Calculated properties

r2SCAN+U gives ZnNi2O4 (I41/amd) an incompressibility of 182 GPa. r2SCAN with HSE06 band edges gives Y_i in YOF (P21/c, monoclinic) (in the growth that favours it most) (remark: further charges may be stable) a formation energy E_f of the defect with charge +3 for a Fermi level at the top of the valence band of -8.31 eV, a formation energy E_f of the defect with charge +2 for a Fermi level at the top of the valence band of -4.38 eV, a formation energy E_f of the defect with charge 0 for a Fermi level at the top of the valence band of 5.62 eV, a formation energy E_f of the defect with charge -1 for a Fermi level at the top of the valence band of 11.63 eV and a formation energy E_f of the defect with charge -2 for a Fermi level at the top of the valence band of 17.54 eV. r2SCAN gives Zn11CoCa (C2/m, monoclinic) a magnetic moment of 0.0 μB per atom. r2SCAN+rVV10 gives KAs2Se4 (P-1) an atomic volume of 27 Å³ per atom. r2SCAN predicts that an YAs contact on AlN (0001) has an areal energy density of the interface of 1.67 J m⁻². HSE06 predicts that the (101) surface plane of PdDy2BaO5 (P4/mbm, tetragonal) (terminated by Dy over 2 O, from the bulk band edges) (remark: 4f levels left out) has a conduction band minimum below the vacuum level of 1.0 eV. r2SCAN + SOC predicts that SrMnO2Cl (Cmcm) has a Mn orbital magnetic moment (spin quantization axis along b) of -0.017 Bohr magnetons. r2SCAN gives NdAlGe2O7 (P21/c) a maximum phonon frequency of 935 1/cm, an ωLO,max at Γ of 935 1/cm, an average phonon frequency ⟨ω⟩ of 415 1/cm, a Debye temperature from the first moment of the phonon density of states of 796 K, a largest gap in the vibrational density of states (VDOS) of 51 1/cm and a zero-point energy of 77.1 meV atom⁻¹. r2SCAN+rVV10 with HSE06 band edges predicts that the Pnma LaAsTe (001)/I4/mmm K2HgO2 (001) heterointerface, fit 2 has a valence band discontinuity ΔEv (positive if higher in LaAsTe) of 2.95 eV and a conduction band discontinuity ΔEc (positive if higher in LaAsTe) of 0.122 eV. r2SCAN predicts that VFeAlC (P-3m1) has a worst-axis ρ0λ of 375 ×10⁻¹⁶ Ω m². r2SCAN and HSE06 gives PdRhF6 (P21/c) a highest polar LO phonon frequency of 600 1/cm. r2SCAN gives AlZr2Mg (P4/mmm, tetragonal) a CIELAB lightness L* of 78, a redness (a*) of 3, a CIE 1976 b* coordinate of -1 and a C* of 3. r2SCAN predicts that the (100) surface of CaCoNiGe2 (I-4m2) (4.0 Å film) has a mean nearest-neighbour distance of 2.432 Å, a film thickness t from the outermost nuclear positions of 2.933 Å and a minimum atomic pair distance r_min of 2.322 Å. r2SCAN predicts that TaMn2Se4 (P-1, triclinic) has an absolute local spin moment on Mn including SOC of 4.20 Bohr magnetons. r2SCAN gives ZnCuMg2 (P4/mmm, tetragonal) an interband part of Im ε(ω) at a photon energy of 3 eV of 3.5 and an interband part of Im ε(ω) at a photon energy of 5 eV of 2.6. PBEsol predicts that the (11-20) surface plane of InHf2N (R3m, rhombohedral) (9.6 Å film) has a DOS near EF (about ±0.2 eV) of 0.502 states/eV per atom. OFR2 predicts that TmKO2 (R-3m, rhombohedral) has an atomic volume of 15 Å³ per atom. r2SCAN predicts that Ba3P3N7 (P2/c, monoclinic) has a G-modulus of 45.5 GPa, an E-modulus of 118 GPa, a Poisson ratio of 0.30, a density ρ of 5.11 g cm⁻³, a B of 94.3 GPa and a universal anisotropy of 1.6. r2SCAN gives ZnCe (Pm-3m, cubic) an interband part of Im ε(ω) at a photon energy of 0.5 eV of 48, an interband part of Im ε(ω) at a photon energy of 0.75 eV of 42, an interband part of Im ε(ω) at a photon energy of 1 eV of 47, an interband part of Im ε(ω) at a photon energy of 1.25 eV of 36, an interband part of Im ε(ω) at a photon energy of 1.5 eV of 24 and an interband part of Im ε(ω) at a photon energy of 2 eV of 21. r2SCAN+rVV10 shifted to the HSE06 gap gives Y2Te3 (C2/m, monoclinic) a theoretical E_onset − Eg of 1.03 eV, a direct absorption edge (α = 10 μm⁻¹) of 2.37 eV, an absorption coefficient at 589 nm from direct transitions of 0.75 per μm and a photovoltaic efficiency limit of a 0.5 μm film from direct optical transitions of 9.7 %. r2SCAN predicts that ZrReSi (P-62m) has a magnetic moment of 0.0 μB per atom. HSE06 gives K2GeH6 (P-3m1) (on the lattice of K2SiH6) a theoretical min. direct gap of 2.011 eV. PBEsol+D3 predicts that Mg7Se5Te2 (R3m) (+2% uniaxial strain along [11-20]) has a theoretical electronic band gap of 1.5 eV. r2SCAN+rVV10 shifted to the HSE06 gap gives SnNa3Cl6 (R3, rhombohedral) a refractive index at 589 nm (E ⊥ c) of 1.84 and a n (E ∥ c, λ = 589 nm) of 1.80. r2SCAN predicts that Ga2CoS4 (I-42m, tetragonal) has an energy separation to the next valence band of the same spin of 0.34 eV. r2SCAN predicts that Sc5NiPd2 (Pbam) has an atomic volume of 19 Å³ per atom. r2SCAN+rVV10 predicts that PdMgBa (Cmcm, orthorhombic) has an atomic volume of 31 Å³ per atom. r2SCAN + SOC predicts that Pb8Zn(BO3)6 (R-3) has a r2SCAN+SOC band gap of 3.19 eV. r2SCAN gives Y6Al3S14 (P3) a saturation magnetic polarisation Js of 0.023 T and an electron spin polarisation at εF of -78 %. r2SCAN predicts that BiBO3 (P21/c, monoclinic) has a strongest infrared line wavenumber of 1192 1/cm, an intensity of the strongest IR band of 1771 km/mol, a total infrared absorption intensity of 5577 km/mol and a highest polar LO phonon frequency of 1355 1/cm. PBEsol predicts that YLu (P-6m2) (3 + 3 superlattice) has an atomic volume of 29 Å³ per atom. r2SCAN, for its lowest face predicts that IrFeMg (P4/nmm, tetragonal) has an E_surf of 0.61 J m⁻² and a work function Φ of 3.10 eV.